| Formula | Space group | Functional | Result |
|---|---|---|---|
| gold monoiodide (AuI) | P42/ncm | r²SCAN+rVV10 | unit-cell volume (8 atoms) 257.6 Å³ |
| InGaAlP3 | Cc | GFN1-xTB (tight binding) | unit-cell volume (Z = 4) 553.6 Å³ |
| Ta2Ti4C5 | C2/m | r²SCAN | unit-cell volume (22 atoms) 251.9 Å³; volume per atom 11.45 Å³ |
| In2PBi | I-42d | r²SCAN+SOC | unit-cell volume (16 atoms) 503.7 Å³ |